DFT results

Mg₂MnTeO₆ (R3, rhombohedral) / r²SCAN+U / unit cell volume (hexagonal axes): 330.6 Å³ / number of atoms in the cell: 30
β-CaAlF₅ / r²SCAN / unit cell volume (Z = 4): 360.4 Å³
TiPt₇ (P6̄m2, hexagonal) / HSE06 / unit-cell volume: 120.9 Å³ / number of formula units Z: 1
Zn₃S₂Te (I4̄m2, tetragonal) / r²SCAN+D3(BJ) / volume of the unit cell (12 atoms): 263.7 Å³
V2Rh3 (Immm) / PET-MAD-S 1.6 (machine-learned potential) / cell volume V: 136.6 Å³ / number of atoms in the cell: 10 / volume per atom: 13.66 Å³
Ir₃Pt₂B₃ (R3m, rhombohedral) / LDA / unit cell volume (hexagonal axes, 24 atoms): 276.2 Å³ / volume per atom: 11.51 Å³
Zr₆RuO (Pmc2₁, orthorhombic) / r²SCAN / unit-cell volume (Z = 4): 631.7 Å³
In₂AlPSb₂ (C2/m, monoclinic) / PET-MAD-S 1.6 (machine-learned potential) / unit cell volume: 622.0 Å³ / number of formula units Z: 4